Calculated properties

CaSrN [C2/m] by r2SCAN+rVV10 => rigidity modulus 13.0 GPa, Young's modulus (Y) 34.3 GPa, lateral contraction ratio ν 0.32, ρ_calc 2.96 g cm⁻³, bulk modulus 29.9 GPa, universal anisotropy 13